Calculated properties

* orthorhombic MoRu (Pmma, orthorhombic): PET-OMAD-S (machine-learned potential) cell volume (4 atoms) 57.14 Å³
* SrHfF6 (Fm-3m): r2SCAN cell volume 690.1 Å³, number of formula units Z 4
* trigonal La3Zn3SbSi2O14 (P321, trigonal): HSE06 cell volume (Z = 1) 307.1 Å³
* tetragonal Hf2Zr4Ni3Ru3 (I4/mmm, tetragonal): PBEsol cell volume (24 atoms) 392.9 Å³, volume per atom 16.37 Å³
* GaAlO3 (Pmn21): PBE cell volume (Z = 2) 138.7 Å³, volume per atom 13.87 Å³
* cubic Al3InP4 (P-43m, cubic): PBE cell volume 177.4 Å³, number of formula units Z 1
* Mg3BN3 (P63/m): MACE-MPA-0 (machine-learned potential) cell volume (14 atoms) 143.9 Å³, volume per atom 10.28 Å³
* trigonal NbZrTiN3 (P3m1, trigonal): PBEsol cell volume (6 atoms) 62.95 Å³, volume per atom 10.49 Å³